Computed values

Formula  Space group  System  Theory  Remark  Result
Al1 K3 O3  C2/m  valence-band holes  r²SCAN + spin-orbit coupling  The holes are so heavy that they may hop rather than move in bands, which the calculation assumes  S at carrier concentration 1e+18 cm⁻³ and T = 900 K 874 uV/K; S at carrier concentration 1e+19 cm⁻³ and T = 900 K 675 uV/K; S at carrier concentration 1e+20 cm⁻³ and T = 900 K 477 uV/K; S at carrier concentration 1e+21 cm⁻³ and T = 900 K 278 uV/K
Cu2 P7  C2/m  valence-band holes  r²SCAN + spin-orbit coupling  The undoped crystal's own electrons and holes change the coefficient by 10 μV/K or more up to 10¹⁸ per cm³ at 900 K, and the second set's often at heavier doping and lower temperature too. Those values hang on the gap, and on giving electrons and holes the same relaxation time. r2SCAN usually makes a gap too narrow  S at carrier concentration 1e+18 cm⁻³ and T = 900 K 310 uV/K; S at carrier concentration 1e+19 cm⁻³ and T = 900 K 402 uV/K; S at carrier concentration 1e+20 cm⁻³ and T = 900 K 228 uV/K; S at carrier concentration 1e+21 cm⁻³ and T = 900 K 104 uV/K
O8 Ta2 Zn3  C2/c  conduction-band electrons  HSE06 + spin-orbit coupling  -  S at carrier concentration 1e+18 cm⁻³ and T = 900 K -694 uV/K; S at carrier concentration 1e+19 cm⁻³ and T = 900 K -496 uV/K; S at carrier concentration 1e+20 cm⁻³ and T = 900 K -305 uV/K; S at carrier concentration 1e+21 cm⁻³ and T = 900 K -142 uV/K
copper gallium disulfide  Pmn21  conduction-band electrons  HSE06 + spin-orbit coupling  -  S at carrier concentration 1e+18 cm⁻³ and T = 900 K -372 uV/K; S at carrier concentration 1e+19 cm⁻³ and T = 900 K -243 uV/K; S at carrier concentration 1e+20 cm⁻³ and T = 900 K -110 uV/K
CaZn2Sb2  P-3m1  electrons  HSE06 + spin-orbit coupling  -  S at carrier concentration 1e+18 cm⁻³ and T = 900 K -123 uV/K; S at carrier concentration 1e+19 cm⁻³ and T = 900 K -253 uV/K; S at carrier concentration 1e+20 cm⁻³ and T = 900 K -225 uV/K; S at carrier concentration 1e+21 cm⁻³ and T = 900 K -77 uV/K
Ge2 Li1 N3  Cmc21  valence-band holes  r²SCAN + spin-orbit coupling  -  S at carrier concentration 1e+18 cm⁻³ and T = 900 K 875 uV/K; S at carrier concentration 1e+19 cm⁻³ and T = 900 K 676 uV/K; S at carrier concentration 1e+20 cm⁻³ and T = 900 K 478 uV/K; S at carrier concentration 1e+21 cm⁻³ and T = 900 K 280 uV/K
Ca3 O12 Sn4 Sr1  Pm  valence-band holes  r²SCAN + spin-orbit coupling  -  S at carrier concentration 1e+18 cm⁻³ and T = 900 K 836 uV/K; S at carrier concentration 1e+19 cm⁻³ and T = 900 K 638 uV/K; S at carrier concentration 1e+20 cm⁻³ and T = 900 K 440 uV/K; S at carrier concentration 1e+21 cm⁻³ and T = 900 K 246 uV/K
HfSiSe  P4/nmm  electrons  HSE06 + spin-orbit coupling  -  S at carrier concentration 1e+20 cm⁻³ and T = 900 K -3 uV/K
UO2(H2AsO4)2·H2O  C2/c  holes  r²SCAN + spin-orbit coupling  The holes are so heavy that they may hop rather than move in bands, which the calculation assumes  S at carrier concentration 1e+18 cm⁻³ and T = 900 K 770 uV/K; S at carrier concentration 1e+19 cm⁻³ and T = 900 K 572 uV/K; S at carrier concentration 1e+20 cm⁻³ and T = 900 K 373 uV/K; S at carrier concentration 1e+21 cm⁻³ and T = 900 K 172 uV/K
laurionite-type lead hydroxide bromide  -  valence-band holes  HSE06 + spin-orbit coupling  -  S at carrier concentration 1e+18 cm⁻³ and T = 900 K 763 uV/K; S at carrier concentration 1e+19 cm⁻³ and T = 900 K 564 uV/K; S at carrier concentration 1e+20 cm⁻³ and T = 900 K 367 uV/K; S at carrier concentration 1e+21 cm⁻³ and T = 900 K 176 uV/K
Cd1 Mg2 Se5 Zn2  Imm2  conduction-band electrons  r²SCAN + spin-orbit coupling  -  S at carrier concentration 1e+18 cm⁻³ and T = 900 K -411 uV/K; S at carrier concentration 1e+19 cm⁻³ and T = 900 K -221 uV/K; S at carrier concentration 1e+20 cm⁻³ and T = 900 K -78 uV/K
zinc antimonite  P42/mbc  valence-band holes  r²SCAN + spin-orbit coupling  -  S at carrier concentration 1e+18 cm⁻³ and T = 900 K 824 uV/K; S at carrier concentration 1e+19 cm⁻³ and T = 900 K 626 uV/K; S at carrier concentration 1e+20 cm⁻³ and T = 900 K 428 uV/K; S at carrier concentration 1e+21 cm⁻³ and T = 900 K 230 uV/K